Within r²SCAN+rVV10 shifted to the HSE06 gap, Tl3RbCl4 (No. 65) is found to have a long-wavelength refractive index of 1.95, a clamped-ion dielectric permittivity ε(∞) of 3.79, a n(589 nm) of 2.01, an optical anisotropy Δn in the long-wavelength limit of 0.002, a birefringence (λ = 589 nm) of 0.002 and an Abbe number (ν_d) of 18.
RbCr4O8 (I4/m) was studied in r²SCAN+U, where its volume-normalised absorption cross-section of a small spherical particle in water over 400–700 nm equals 4.9 μm²/μm³ and its volume-normalised absorption cross-section of a small spherical particle in water over 700–1350 nm equals 14 μm²/μm³.
InPd15Y4 (No. 123) was studied in r2SCAN, where its unscreened intraband plasma energy equals 3.63 eV, its minimum principal-axis bare plasma energy ħω_p,min equals 2.93 eV, its lowest volume plasmon energy E_p equals 9.44 eV, its solar-weighted absorptance of an optically thick sample equals 48 %, its daylight transmittance of a 10 nm film equals 19 % and its hyperbolic spectral bandwidth Δ(ħω) equals 0.00 eV.
Within r2SCAN, Au2Pd2Ca3 (No. 12) is found to have a smallest palladium–palladium separation d_min of 2.66 Å, a NN Ca–Pd separation of 2.78 Å and a NN Pd–Au separation of 2.87 Å.
Within PBEsol, AgCu (No. 187) is found to have a density of states within about 0.2 eV of the Fermi energy of 0.309 states/eV per atom, an average Fermi velocity of 11.01 10⁵ m/s, a Voigt–Reuss–Hill shear modulus of 42.16 GPa, a Young's modulus E in the Hill approximation of 114.6 GPa, a C11 of 192.1 GPa and a C12 of 119.6 GPa.
cubic SnK2Br6 (110) (No. 225) (terminated by a half layer of Br, with K2SnBr2 beneath) was studied in r²SCAN+rVV10, where its outward relaxation of surface Br atoms relative to the slab center equals -0.07 Å.
Be4AlC2N (P3m1) was studied in r²SCAN+rVV10, where its B_0 equals 204 GPa.
Within r²SCAN+rVV10, ThNi2 (10-11) [P6/mmm] grown on LiTaO3 (11-20) [R3c] is found to have a smallest cross-interface atomic separation of 1.99 Å and an interface dipole potential of -0.83 eV.
GeO2 (C2221) was studied in r2SCAN, where its r2SCAN gap without SOC equals 4.26 eV. Measurements on GeO2 (rutile, P42/mnm) find an optical gap of 5.35 eV (direct-allowed transition).
Cl on the O site (ClO) in GaI3O9 (No. 173) (Wyckoff 6c, x = 0.05, y = 0.22, z = 0.89) was studied in r²SCAN with HSE06 band edges, where its trap level E_t − E_v (0/+1) equals 2.86 eV, its trap depth E_c − E_t (0/+1) equals 2.05 eV, its trap level E_t − E_v (−1/0) equals 3.01 eV and its trap depth E_c − E_t (−1/0) equals 1.89 eV.
Within r²SCAN and r²SCAN+rVV10, SiTe2 (No. 122) is found to have a clamped-ion dielectric permittivity ε(∞) of 8.14, a lattice contribution to the static dielectric constant of 1.84, a real part of the refractive index of 2.85, an optical anisotropy Δn of 0.024, a below-bandgap Fresnel reflectance of 0.231 and an electronic dipole polarizability of 16.7 Å³ per formula unit.
Within r2SCAN, Ru5TaY2B2 (No. 127) is found to have a computed fundamental gap including spin–orbit effects of 0.00 eV.
Pu2ScLiS4 (No. 10) was studied in r2SCAN, where its density of states at the Fermi level equals 0.29 per eV per atom.
La2PtGa7 (P4mm) was studied in r2SCAN, where its formation energy equals -0.77 eV/atom.
Within r2SCAN, Au6CuNi (No. 139) is found to have an imaginary part of the interband dielectric function at 3 eV of 7.6 and an imaginary part of the interband dielectric function at 5 eV of 5.4.
Within r²SCAN+rVV10, Zr3O (10-11) [R-3c] grown on Cu6Sn5 (001) [C2/c] is found to have a work of separation of 3.07 J/m^2, a smallest cross-interface atomic separation of 2.47 Å and a contact potential difference Φ(Zr3O) − Φ(Cu6Sn5) of -1.30 eV.
PrOI (001) [P4/nmm] with an Ag2O (100) [Pn-3m] overlayer was studied in r²SCAN+rVV10 with HSE06 band edges (remark: 4f levels left out), where its valence band offset of Ag2O with respect to PrOI equals 2.02 eV and its conduction band offset of Ag2O with respect to PrOI equals -1.27 eV.
Within r²SCAN+D3(BJ), GaLuCl6 (No. 5) is found to have a mean atomic volume of 25.5 Å³/atom.
Within r2SCAN, TcCa4N5 (No. 79) is found to have a m_e* (∥ ab) of 2.1 m0 and an electron m* (∥ c) of 6.6 m0.
Co10Ge3O16 (No. 166) (at a temperature of 300 K) was studied in r²SCAN+U, where its cutoff frequency for 50% of the phonon heat transport equals 82 cm⁻¹ and its cutoff frequency for 90% of the phonon heat transport equals 155 cm⁻¹.
MoHf2CeO8 (No. 65) was studied in r²SCAN+U, where its ⟨q_Bader⟩(Ce) equals 2.43 e, its ⟨q_Bader⟩(Hf) equals 2.73 e, its ⟨q_Bader⟩(Mo) equals 2.42 e and its ⟨q_Bader⟩(O) equals -1.29 e.
Within r²SCAN with HSE06 band edges, a missing Te atom (VTe) in Bi3TeO9B (No. 173) (defect formation energy minimized over growth conditions) is found to have an energy of formation for net charge -4 with the electron chemical potential at the VBM of 12.98 eV and an energy of formation for net charge -6 with the electron chemical potential at the VBM of 16.83 eV.
Within r2SCAN, Sn2CdMgO6 (No. 6) is found to have an average high-frequency dielectric constant of 3.589 and a mean long-wavelength refractive index of 1.895.
Hf2LiK3S6 (No. 12) was studied in r2SCAN, where its mean atomic volume equals 23.0 Å³/atom.
Pd3Yb2Ge5 (No. 72) was studied in r2SCAN, where its mean atomic volume equals 18.5 Å³/atom.
PuRbCsO3 (No. 15) was studied in r²SCAN+U, where its energy above the convex hull equals 78 meV/atom and its crystallographic density D_x equals 5.79 g cm⁻³.
Within r2SCAN, YCd3 (Cmcm) is found to have an electron-phonon coupling strength of 0.35, a proportion of the total e-ph coupling strength λ carried by the three lowest-lying branches of 24 %, a T_c of 0.00 K, a T_c (anisotropic) of 0.00 K, an electronic heat capacity coefficient renormalised by electron-phonon coupling of 5.5 mJ/(K² mol of formula units) and a density of states at the Fermi level for both spins of 0.43 per eV per atom.
Within r²SCAN+rVV10, SbCl2F5 (No. 2) is found to have an EFG tensor eigenvalue V_zz for Sb of 35.8 ×10²¹ V/m², a Sb-site field-gradient asymmetry parameter of 0.07, an abs(C_Q) for Sb of 470 MHz, a max. NQR freq. (Sb) of 141 MHz, an EFG tensor eigenvalue V_zz for Cl of 56.0 ×10²¹ V/m² and a Cl-site field-gradient asymmetry parameter of 0.02.
Within r²SCAN+U+rVV10, CrHgCsBr6 (No. 149) is found to have a NN Cr–Br separation of 2.52 Å, a NN Hg–Br separation of 2.80 Å and a NN Cs–Br separation of 3.56 Å.
Within DD-RSH-CAM, the Li self-interstitial (Li_i) in TaLi5O5 (No. 12) (remark: further charges may be stable) is found to have a trap level E_t − E_v (0/+1) of 6.32 eV and a trap depth E_c − E_t (0/+1) of 0.98 eV.
amorphous Ge0.24As0.1Te0.42Se0.24 was studied in r²SCAN+rVV10 (remark: a learned potential made the glass), where its harmonic specific heat at 500 K equals 0.252 kJ/(kg K) and its harmonic specific heat at 600 K equals 0.253 kJ/(kg K).
Al2GeSe (102) (No. 122) was studied in r2SCAN, where its surface formation energy equals 0.78 J/m^2.